Task: estimate the HSE06 + spin-orbit coupling result for CB electrons in Ag2P2O5F2 (C2/c, #15).
Answer: (S²σ/τ)_max at room temperature 2.9 ×10¹⁰ W/(m K² s), (S²σ/τ)_max at T = 600 K 8.3 ×10¹⁰ W/(m K² s) and (S²σ/τ)_max at T = 900 K 15 ×10¹⁰ W/(m K² s)

Q: What does r2SCAN give for Ba2BiVO6 (Cmc21, #36)?
A: The highest LO frequency of the IR-active modes is 867 cm-1.